tetragonal ZrCuGe₂ (space group No. 129) | r2SCAN | superconducting gap: 0.10 meV | London penetration depth: 51 nm | coherence length: 810 nm | Sommerfeld coefficient with phonon enhancement: 5.5 mJ/(K² mol of formula units) | states of both spins at Fermi level: 0.40 per eV per atom | plasma energy: 4.6 eV
tetragonal Zn₂GeSiP₄(001) (space group No. 82), terminated by half a layer of ZnGe, with 2 P beneath | r2SCAN | mean surface energy: 1.18 J/m² | empty surface states below conduction bottom: 0.86 eV | mean tensile surface stress averaged over directions: 0.8 N/m
CuGeIrS4 (space group Imma) | r2SCAN+SOC (remark: The undoped crystal's own electrons and holes change the coefficient by 10 μV/K or more up to 10¹⁹ per cm³ at 900 K, and the second set's often at heavier doping and lower temperature too. Those values, of which some even have their sign reversed, hang on the gap, and on giving electrons and holes the same relaxation time. r2SCAN usually makes a gap too narrow. HSE06 gives these bands a gap of 1.37 eV) | undoped conductivity over relaxation time (a, 600 K): 0.0026 ×10¹⁸ per Ω m s | undoped conductivity over relaxation time (a, 900 K): 0.066 ×10¹⁸ per Ω m s | undoped conductivity over relaxation time (b, 600 K): 0.0041 ×10¹⁸ per Ω m s | undoped conductivity over relaxation time (b, 900 K): 0.093 ×10¹⁸ per Ω m s | undoped conductivity over relaxation time (c, 600 K): 0.0029 ×10¹⁸ per Ω m s | undoped conductivity over relaxation time (c, 900 K): 0.072 ×10¹⁸ per Ω m s
ZnO2 (space group Pa-3), B substituting for Zn, 1 in 8 | r2SCAN | net spin moment of the cell: 1 μB | largest spin moment on one atom: 0.329 μB
HfTaGa6 (space group P4/mmm) | r2SCAN | mean interband ε2 from 800 to 2500 nm: 22
hexagonal SrTiSi₃O₉ (space group No. 188) | r2SCAN (remark: signs depend on the cell's orientation) | ions' part of the Pockels coefficient (r22): -1.11 pm/V
trigonal Cs₂LiVCl₆ (space group No. 164) | r2SCAN+U+rVV10 | energy above hull: 0.0 meV/atom | density: 3.37 g/cm³
tetragonal Ni₅MgAs (space group No. 123) | r2SCAN | lattice constant a: 3.634 Å | lattice constant c: 6.520 Å | density: 7.573 g/cm³ | mean distance to the nearest neighbour: 2.387 Å